Calculated properties

hexagonal Tl3Eu in P63/mmc / r²SCAN / log-log slope of magnetic moment versus volume 0.09 / inverse volume compressibility 35.5 GPa
Sr2Rh3Ir in R-3m / r²SCAN / log-log slope of magnetic moment versus volume 3.34 / inverse volume compressibility 127 GPa
cubic SnAuTi6 in Pm-3 / r²SCAN / log-log slope of magnetic moment versus volume 8.23 / inverse volume compressibility 129 GPa
tetragonal Ni2MgCe2 in P4/mbm / r²SCAN / log-log slope of magnetic moment versus volume 3.94 / inverse volume compressibility 69.1 GPa
AgFeOSe in P4/nmm / r²SCAN / log-log slope of magnetic moment versus volume 0.14 / inverse volume compressibility 76.3 GPa
monoclinic VAgTe4 in C2/m / r2SCAN+rVV10 / log-log slope of magnetic moment versus volume 0.32 / inverse volume compressibility 34.7 GPa
tetragonal MnZnCu2S4 in I-42m / r²SCAN / log-log slope of magnetic moment versus volume 0.98 / inverse volume compressibility 76.1 GPa
tetragonal ZnLa2 in P4/mmm / r²SCAN / log-log slope of magnetic moment versus volume 1.75 / inverse volume compressibility 36.5 GPa